Calculated properties

With r2SCAN, we obtain for the magnesium gallium silicide Mg2GaSi (Amm2) an unscreened Drude plasma frequency ħω_p of 4.84 eV, a smallest principal value of unscreened ħω_p of 3.98 eV, a first (lowest) plasmon energy of 14.13 eV, a fraction of incident sunlight absorbed by an opaque specimen of 48 %, a daylight transmittance of a 10 nm film of 16 % and a hyperbolic bandwidth of 0.19 eV.

With r2SCAN, we obtain for the Nb-Cr-Al compound NbCr4Al (F-43m) an unscreened Drude plasma frequency ħω_p of 3.86 eV, a first (lowest) plasmon energy of 20.35 eV, a localized surface plasmon resonance quality factor −ε1/ε2 at 633 nm of 0.15, a fraction of incident sunlight absorbed by an opaque specimen of 35 %, a daylight transmittance of a 10 nm film of 11 % and a mean imaginary part of the interband dielectric function from 800 to 2500 nm of 53.

Calculations on the Sr-Rh-Ga compound SrRhGa4 (Pmma) with r2SCAN yield an unscreened Drude plasma frequency ħω_p of 4.01 eV, a smallest principal value of unscreened ħω_p of 3.31 eV, a first (lowest) plasmon energy of 13.80 eV, a fraction of incident sunlight absorbed by an opaque specimen of 42 %, a daylight transmittance of a 10 nm film of 17 % and a hyperbolic bandwidth of 0.00 eV.

Calculations on the Sc-Au compound ScAu5 (P-62m) with r2SCAN yield an unscreened Drude plasma frequency ħω_p of 5.56 eV, a smallest principal value of unscreened ħω_p of 4.92 eV, a first (lowest) plasmon energy of 10.02 eV, a fraction of incident sunlight absorbed by an opaque specimen of 40 %, a daylight transmittance of a 10 nm film of 33 % and a hyperbolic bandwidth of 0.00 eV.

With r2SCAN, we obtain for HT-TbTiGe an unscreened Drude plasma frequency ħω_p of 2.63 eV, a smallest principal value of unscreened ħω_p of 1.90 eV, a first (lowest) plasmon energy of 15.56 eV, a fraction of incident sunlight absorbed by an opaque specimen of 53 %, a daylight transmittance of a 10 nm film of 26 % and a hyperbolic bandwidth of 0.00 eV.

Calculations on the Zr-Cu-Ga compound ZrCu2Ga2 (I4/mmm) with r2SCAN yield an unscreened Drude plasma frequency ħω_p of 5.59 eV, a smallest principal value of unscreened ħω_p of 5.24 eV, a first (lowest) plasmon energy of 15.56 eV, a localized surface plasmon resonance quality factor −ε1/ε2 at 633 nm of 0.02, a fraction of incident sunlight absorbed by an opaque specimen of 43 % and a daylight transmittance of a 10 nm film of 33 %.

With r2SCAN, we obtain for HfRhPdGa (I-4m2) an unscreened Drude plasma frequency ħω_p of 1.81 eV, a smallest principal value of unscreened ħω_p of 1.59 eV, a first (lowest) plasmon energy of 14.24 eV, a fraction of incident sunlight absorbed by an opaque specimen of 47 %, a daylight transmittance of a 10 nm film of 18 % and a hyperbolic bandwidth of 0.00 eV.

Calculations on the Hf-Nb-Ru compound Hf5NbRu4 (P4/mmm) with r2SCAN yield an unscreened Drude plasma frequency ħω_p of 4.14 eV, a smallest principal value of unscreened ħω_p of 3.04 eV, a first (lowest) plasmon energy of 13.35 eV, a fraction of incident sunlight absorbed by an opaque specimen of 44 %, a daylight transmittance of a 10 nm film of 22 % and a hyperbolic bandwidth of 0.00 eV.

With r2SCAN, we obtain for Hf2ZnGe4 (Cmcm) an unscreened Drude plasma frequency ħω_p of 3.10 eV, a smallest principal value of unscreened ħω_p of 1.55 eV, a first (lowest) plasmon energy of 17.81 eV, a fraction of incident sunlight absorbed by an opaque specimen of 42 %, a daylight transmittance of a 10 nm film of 17 % and a hyperbolic bandwidth of 0.00 eV.

With r2SCAN, we obtain for the Hf-Zr-Mn compound Hf3Zr2Mn (Cmmm) an unscreened Drude plasma frequency ħω_p of 3.30 eV, a smallest principal value of unscreened ħω_p of 2.69 eV, a first (lowest) plasmon energy of 17.10 eV, a fraction of incident sunlight absorbed by an opaque specimen of 42 %, a daylight transmittance of a 10 nm film of 19 % and a hyperbolic bandwidth of 0.00 eV.

Calculations on the Dy-V-Sn compound DyV6Sn6 (P6/mmm) with r2SCAN yield an unscreened Drude plasma frequency ħω_p of 2.04 eV, a smallest principal value of unscreened ħω_p of 1.75 eV, a first (lowest) plasmon energy of 16.82 eV, a fraction of incident sunlight absorbed by an opaque specimen of 47 %, a daylight transmittance of a 10 nm film of 30 % and a hyperbolic bandwidth of 0.00 eV.

Calculations on the Mg-Pd-Al compound MgPdAl2 (Cmcm) with r2SCAN yield an unscreened Drude plasma frequency ħω_p of 6.06 eV, a smallest principal value of unscreened ħω_p of 4.68 eV, a first (lowest) plasmon energy of 15.59 eV, a localized surface plasmon resonance quality factor −ε1/ε2 at 633 nm of 0.64, a fraction of incident sunlight absorbed by an opaque specimen of 31 % and a daylight transmittance of a 10 nm film of 32 %.

Calculations on the lanthanum palladium tin germanide LaPdSnGe (Cmcm) with r2SCAN yield an unscreened Drude plasma frequency ħω_p of 4.18 eV, a smallest principal value of unscreened ħω_p of 2.58 eV, a first (lowest) plasmon energy of 12.48 eV, a fraction of incident sunlight absorbed by an opaque specimen of 46 %, a daylight transmittance of a 10 nm film of 27 % and a hyperbolic bandwidth of 0.00 eV.

With r2SCAN, we obtain for the Y-Ru-Au compound Y5Ru2Au (I4/mcm) an unscreened Drude plasma frequency ħω_p of 2.35 eV, a smallest principal value of unscreened ħω_p of 1.95 eV, a first (lowest) plasmon energy of 12.17 eV, a localized surface plasmon resonance quality factor −ε1/ε2 at 633 nm of 0.10, a fraction of incident sunlight absorbed by an opaque specimen of 40 % and a daylight transmittance of a 10 nm film of 21 %.

With r2SCAN, we obtain for the lanthanum platinum antimonide LaPt2Sb2 (P2_1/m) an unscreened Drude plasma frequency ħω_p of 3.51 eV, a smallest principal value of unscreened ħω_p of 2.63 eV, a first (lowest) plasmon energy of 13.33 eV, a fraction of incident sunlight absorbed by an opaque specimen of 46 %, a daylight transmittance of a 10 nm film of 26 % and a hyperbolic bandwidth of 0.00 eV.

With r2SCAN, we obtain for the Sc-Rh-Cu compound Sc3Rh4Cu (R-3m) an unscreened Drude plasma frequency ħω_p of 4.14 eV, a smallest principal value of unscreened ħω_p of 3.97 eV, a first (lowest) plasmon energy of 10.42 eV, a localized surface plasmon resonance quality factor −ε1/ε2 at 633 nm of 0.24, a fraction of incident sunlight absorbed by an opaque specimen of 42 % and a daylight transmittance of a 10 nm film of 31 %.

With r2SCAN+rVV10, we obtain for the barium silver gallium telluride BaAg2GaTe4 (I-42m) an unscreened Drude plasma frequency ħω_p of 1.94 eV, a smallest principal value of unscreened ħω_p of 1.45 eV, a first (lowest) plasmon energy of 12.79 eV, a fraction of incident sunlight absorbed by an opaque specimen of 72 %, a daylight transmittance of a 10 nm film of 59 % and a hyperbolic bandwidth of 0.00 eV.

Calculations on the yttrium nickel phosphide YNiP2 (I-4m2) with r2SCAN yield an unscreened Drude plasma frequency ħω_p of 4.48 eV, a smallest principal value of unscreened ħω_p of 4.43 eV, a first (lowest) plasmon energy of 18.14 eV, a fraction of incident sunlight absorbed by an opaque specimen of 51 %, a daylight transmittance of a 10 nm film of 29 % and a hyperbolic bandwidth of 0.00 eV.

With r2SCAN, we obtain for the Y-Sc-Rh compound YSc5Rh4 (P4/mmm) an unscreened Drude plasma frequency ħω_p of 3.36 eV, a smallest principal value of unscreened ħω_p of 3.08 eV, a first (lowest) plasmon energy of 11.36 eV, a localized surface plasmon resonance quality factor −ε1/ε2 at 633 nm of 0.34, a fraction of incident sunlight absorbed by an opaque specimen of 42 % and a daylight transmittance of a 10 nm film of 42 %.

With r2SCAN, we obtain for ScPdSn4 (I4/mcm) an unscreened Drude plasma frequency ħω_p of 3.78 eV, a smallest principal value of unscreened ħω_p of 3.71 eV, a first (lowest) plasmon energy of 14.35 eV, a localized surface plasmon resonance quality factor −ε1/ε2 at 633 nm of 0.19, a fraction of incident sunlight absorbed by an opaque specimen of 38 % and a daylight transmittance of a 10 nm film of 21 %.

With r2SCAN+rVV10, we obtain for the Y-Cu-Bi compound YCuBi2 (P4/nmm) an unscreened Drude plasma frequency ħω_p of 5.18 eV, a smallest principal value of unscreened ħω_p of 3.03 eV, a first (lowest) plasmon energy of 14.16 eV, a fraction of incident sunlight absorbed by an opaque specimen of 41 %, a daylight transmittance of a 10 nm film of 20 % and a hyperbolic bandwidth of 0.00 eV.

With r2SCAN, we obtain for the Mg-Pd-Zn-Ga compound MgPdZn2Ga (Cmcm) an unscreened Drude plasma frequency ħω_p of 6.30 eV, a smallest principal value of unscreened ħω_p of 5.76 eV, a first (lowest) plasmon energy of 13.67 eV, a localized surface plasmon resonance quality factor −ε1/ε2 at 633 nm of 0.27, a fraction of incident sunlight absorbed by an opaque specimen of 30 % and a daylight transmittance of a 10 nm film of 17 %.

Calculations on TaPd2Cu (I4/mmm) with r2SCAN yield an unscreened Drude plasma frequency ħω_p of 2.99 eV, a smallest principal value of unscreened ħω_p of 2.56 eV, a first (lowest) plasmon energy of 13.38 eV, a fraction of incident sunlight absorbed by an opaque specimen of 47 %, a daylight transmittance of a 10 nm film of 18 % and a hyperbolic bandwidth of 0.00 eV.

Calculations on La2AuGa4Al3 (P-4m2) with r2SCAN yield an unscreened Drude plasma frequency ħω_p of 3.26 eV, a smallest principal value of unscreened ħω_p of 1.87 eV, a first (lowest) plasmon energy of 13.44 eV, a localized surface plasmon resonance quality factor −ε1/ε2 at 633 nm of 0.09, a fraction of incident sunlight absorbed by an opaque specimen of 37 % and a daylight transmittance of a 10 nm film of 16 %.

Calculations on the Mg-Rh-Au compound Mg4RhAu2 (R-3m) with r2SCAN yield an unscreened Drude plasma frequency ħω_p of 5.35 eV, a smallest principal value of unscreened ħω_p of 4.64 eV, a first (lowest) plasmon energy of 8.90 eV, a localized surface plasmon resonance quality factor −ε1/ε2 at 633 nm of 0.49, a fraction of incident sunlight absorbed by an opaque specimen of 33 % and a daylight transmittance of a 10 nm film of 26 %.

Calculations on the yttrium magnesium carbide Y3MgC4 (Immm) with r2SCAN yield an unscreened Drude plasma frequency ħω_p of 2.96 eV, a smallest principal value of unscreened ħω_p of 2.60 eV, a first (lowest) plasmon energy of 15.42 eV, a localized surface plasmon resonance quality factor −ε1/ε2 at 633 nm of 0.06, a fraction of incident sunlight absorbed by an opaque specimen of 54 % and a daylight transmittance of a 10 nm film of 44 %.

With r2SCAN, we obtain for the Ca-Pd-Zn compound Ca2Pd4Zn3 (Cmce) an unscreened Drude plasma frequency ħω_p of 3.67 eV, a smallest principal value of unscreened ħω_p of 3.41 eV, a first (lowest) plasmon energy of 10.45 eV, a localized surface plasmon resonance quality factor −ε1/ε2 at 633 nm of 0.63, a fraction of incident sunlight absorbed by an opaque specimen of 35 % and a daylight transmittance of a 10 nm film of 34 %.

Calculations on the tantalum sulfide Ta2S3 (P2_1/m) with r2SCAN yield an unscreened Drude plasma frequency ħω_p of 2.30 eV, a smallest principal value of unscreened ħω_p of 1.19 eV, a fraction of incident sunlight absorbed by an opaque specimen of 58 %, a daylight transmittance of a 10 nm film of 43 % and a mean imaginary part of the interband dielectric function from 800 to 2500 nm of 17.

With r2SCAN, we obtain for the barium rhodium copper antimonide BaRhCuSb2 (P4/nmm) an unscreened Drude plasma frequency ħω_p of 3.92 eV, a smallest principal value of unscreened ħω_p of 1.43 eV, a first (lowest) plasmon energy of 12.47 eV, a localized surface plasmon resonance quality factor −ε1/ε2 at 633 nm of 0.22, a fraction of incident sunlight absorbed by an opaque specimen of 44 % and a daylight transmittance of a 10 nm film of 41 %.

With r2SCAN, we obtain for the Ti-Nb-Mo compound Ti2NbMo (F-43m) an unscreened Drude plasma frequency ħω_p of 6.14 eV, a first (lowest) plasmon energy of 10.15 eV, a localized surface plasmon resonance quality factor −ε1/ε2 at 633 nm of 0.08, a fraction of incident sunlight absorbed by an opaque specimen of 38 %, a daylight transmittance of a 10 nm film of 22 % and a mean imaginary part of the interband dielectric function from 800 to 2500 nm of 33.

Calculations on the Y-Sc-Cu compound Y5ScCu6 (Immm) with r2SCAN yield an unscreened Drude plasma frequency ħω_p of 4.44 eV, a smallest principal value of unscreened ħω_p of 4.37 eV, a first (lowest) plasmon energy of 12.13 eV, a localized surface plasmon resonance quality factor −ε1/ε2 at 633 nm of 0.44, a fraction of incident sunlight absorbed by an opaque specimen of 39 % and a daylight transmittance of a 10 nm film of 49 %.

With r2SCAN, we obtain for the Eu-Pd-Al compound EuPd3Al2 (P6/mmm) an unscreened Drude plasma frequency ħω_p of 4.56 eV, a smallest principal value of unscreened ħω_p of 2.59 eV, a first (lowest) plasmon energy of 12.34 eV, a localized surface plasmon resonance quality factor −ε1/ε2 at 633 nm of 0.93, a fraction of incident sunlight absorbed by an opaque specimen of 34 % and a daylight transmittance of a 10 nm film of 38 %.